DFT results

CsTlCoCl4 [P21/m] was studied in r2SCAN+U+rVV10, where its atomic volume equals 30 Å^3/atom. Hg8Zn7BeS16 [P1] was studied in r2SCANh, where its atomic volume equals 22 Å^3/atom. Within r2SCAN+U, MnNpO4 [Cmmm] is found to have an atomic volume of 13 Å^3/atom. Within r2SCAN+rVV10, Ca2CuSi [R3m] is found to have an atomic volume of 27 Å^3/atom. Within DFT (r2SCAN), a randomly mixed alloy of Nb1.5Bi0.5O5 [C2/c] is found to have an atomic volume of 12 Å^3/atom. Within DFT (r2SCAN), KBiTe2 [R3m] is found to have an atomic volume of 37 Å^3/atom. Within DFT (r2SCAN), La12Fe6Ga [Im-3] is found to have an atomic volume of 28 Å^3/atom. Be(NH3)2F2 [P21/c] was studied in r2SCAN+rVV10, where its atomic volume equals 7 Å^3/atom. Within r2SCAN+D3(BJ), H4GeNCl3 [R3] (at a pressure of 0.5 GPa) is found to have an atomic volume of 17 Å^3/atom. inverse Heusler Fe2CoGe was studied in MACE-MPA-0 (machine-learned potential), where its atomic volume equals 12 Å^3/atom. Mo4AlC2As [P-6m2] was studied in MACE-MPA-0 (machine-learned potential), where its atomic volume equals 13 Å^3/atom. Within r2SCAN+SOC, Cs2HgGeSe4 [I-42m] is found to have an atomic volume of 33 Å^3/atom.